Calculated properties

r2SCAN meta-GGA predicts that tetragonal BaO2 in I4/mmm has a theoretical density of 5.64 g/cm3, an energy above the lowest-energy combination of other phases of -191 meV/atom and a cohesion energy of 4.64 eV/atom. In the lab, BaO2 (I4/mmm) shows a density of 5.43 g/cm³ (tetragonal).
r2SCAN meta-GGA predicts that ditellurium pentoxide (Te2O5) in P2_1 has a theoretical density of 5.58 g/cm3, an energy above the lowest-energy combination of other phases of -7 meV/atom and a cohesion energy of 3.68 eV/atom. In the lab, it shows a density of 5.69 g/cm³.
GGA-PBEsol gives Mg14Sc2N3 in P-3m1 a theoretical density of 2.18 g/cm3, an energy above the lowest-energy combination of other phases of 22 meV/atom and a D(E_F) of 0.29 per eV per atom.
r2SCAN+rVV10 gives PtTl2As4Se8 in P-1 a theoretical density of 6.33 g/cm3 and a cohesion energy of 3.21 eV/atom.
GGA-PBEsol predicts that AgCuDy2 in Fm-3m has a theoretical density of 9.66 g/cm3 and a D(E_F) of 0.53 per eV per atom.
r2SCAN meta-GGA predicts that Al9Ga3SrO19 in P6_3/mmc has a theoretical density of 4.63 g/cm3.
r2SCAN+rVV10 predicts that amorphous Se-Te-Ge (27 at.% Te and 25 at.% Ge, balance Se) (remark: a learned potential made the glass) has a mass per unit volume of 4.56 g/cm3.
r2SCAN meta-GGA predicts that Nb3O in R-3c has a theoretical density of 8.23 g/cm3, an energy above the lowest-energy combination of other phases of 140 meV/atom and a D(E_F) of 0.62 per eV per atom.
r2SCAN meta-GGA predicts that FeCoAs in F-43m has a theoretical density of 7.61 g/cm3, an energy above the lowest-energy combination of other phases of 87 meV/atom, a cohesion energy of 4.23 eV/atom and a D(E_F) of 0.24 per eV per atom.
GGA-PBEsol gives AlGaTe3 in Cc a theoretical density of 5.144 g/cm3, an average nearest-neighbour interatomic distance of 2.596 Å, a lattice constant a of 7.286 Å, a b of 12.47 Å, a lattice parameter c of 7.283 Å and an angle between the a and c axes of the conventional cell of 110.6 degrees.
r2SCAN meta-GGA predicts that K2HfSi3O9·H2O in P2_12_12_1 has a theoretical density of 3.42 g/cm3, an energy above the lowest-energy combination of other phases of -3 meV/atom and a cohesion energy of 5.81 eV/atom.
r2SCAN+rVV10 gives amorphous Ti85W8Zr7 oxide (remark: a learned potential made the glass) a mass per unit volume of 4.38 g/cm3.
r2SCAN meta-GGA gives Li4B3C5 in P63/mmc a theoretical density of 2.28 g/cm3, an energy above the lowest-energy combination of other phases of 25 meV/atom, a cohesion energy of 5.57 eV/atom and a D(E_F) of 0.06 per eV per atom.
r2SCAN meta-GGA gives Ti3Se5 in P-1 a theoretical density of 5.26 g/cm3.
r2SCAN+rVV10 predicts that La4O in Pm-3m has a theoretical density of 6.88 g/cm3, an energy above the lowest-energy combination of other phases of 18 meV/atom, a cohesion energy of 5.19 eV/atom and a D(E_F) of 1.07 per eV per atom.
r2SCAN meta-GGA predicts that CaSi2O5 in Pbam has a theoretical density of 3.84 g/cm3, an energy above the lowest-energy combination of other phases of 141 meV/atom and a cohesion energy of 6.24 eV/atom.
r2SCAN meta-GGA gives Ni2KSi in Pmmn a theoretical density of 3.83 g/cm3, an energy above the lowest-energy combination of other phases of 219 meV/atom, a cohesion energy of 3.88 eV/atom and a D(E_F) of 0.47 per eV per atom.
r2SCAN meta-GGA gives Pt2Ho in Fd-3m a theoretical density of 16.71 g/cm3, an energy above the lowest-energy combination of other phases of 61 meV/atom and a D(E_F) of 0.49 per eV per atom.
r2SCAN meta-GGA gives Mn5Fe5Si6 in Amm2 a theoretical density of 6.24 g/cm3.
r2SCAN meta-GGA gives MgBa3Te4 in P2_1/m a theoretical density of 4.96 g/cm3, an energy above the lowest-energy combination of other phases of 19 meV/atom and a cohesion energy of 3.95 eV/atom.
r2SCAN+rVV10 gives In5Te in P-1 (non-spin-polarized) a theoretical density of 7.03 g/cm3, a cohesion energy of 2.73 eV/atom and a D(E_F) of 0.352 per eV per atom.
r2SCAN+rVV10 gives ordered Mg0.2Zn0.8Se in I-4m2 a theoretical density of 4.89 g/cm3, an energy above the lowest-energy combination of other phases of 13 meV/atom and a cohesion energy of 3.15 eV/atom.
r2SCAN meta-GGA predicts that InRhNbLi in F-43m has a theoretical density of 8.38 g/cm3 and an energy above the lowest-energy combination of other phases of -22 meV/atom.
r2SCAN meta-GGA gives Be2Cu3Th3Si in P-62m a theoretical density of 8.91 g/cm3, a cohesion energy of 4.86 eV/atom and a D(E_F) of 0.649 per eV per atom.
r2SCAN meta-GGA predicts that GaCo5B2 in Immm has a theoretical density of 8.13 g/cm3.
r2SCAN meta-GGA gives Hf2CoCuGe2 in Pmc21 a theoretical density of 11.20 g/cm3, an energy above the lowest-energy combination of other phases of 15 meV/atom, a cohesion energy of 5.43 eV/atom and a D(E_F) of 0.23 per eV per atom.
r2SCAN meta-GGA gives Zr2HfCaC2N2 in R3m a theoretical density of 7.21 g/cm3, an energy above the lowest-energy combination of other phases of 26 meV/atom, a cohesion energy of 6.96 eV/atom and a D(E_F) of 0.09 per eV per atom.
r2SCAN meta-GGA predicts that GaAl2As2P in I-4m2 has a theoretical density of 3.831 g/cm3, an average nearest-neighbour interatomic distance of 2.418 Å, a lattice constant a of 3.966 Å, a lattice parameter c of 16.78 Å and a mean distance d_avg of the 4 nearest atoms from the P site of 2.392 Å.
r2SCAN+rVV10 gives amorphous zirconium hafnium titanium tantalum oxide (Hf/(Zr+Hf+Ti+Ta) = 0.25, Ti/(Zr+Hf+Ti+Ta) = 0.25, Ta/(Zr+Hf+Ti+Ta) = 0.06) (remark: a learned potential made the glass) a mass per unit volume of 6.29 g/cm3.
r2SCAN+rVV10 gives ordered Mg0.25Zn0.75Se in Pmn2_1 a theoretical density of 4.77 g/cm3, an energy above the lowest-energy combination of other phases of 18 meV/atom and a cohesion energy of 3.18 eV/atom.
HSE06 hybrid DFT predicts that Cu2K2Si3C in I4mm has a theoretical density of 1.748 g/cm3, an average nearest-neighbour interatomic distance of 2.297 Å, a lattice constant a of 6.834 Å, a lattice parameter c of 12.27 Å, a nearest-neighbor distance averaged over C atoms of 1.655 Å and a nearest-neighbor distance averaged over Si atoms of 1.928 Å.
r2SCAN+rVV10 predicts that amorphous Sb-Te-Ge (35 at.% Te and 23 at.% Ge, balance Sb) (remark: a learned potential made the glass) has a mass per unit volume of 5.83 g/cm3.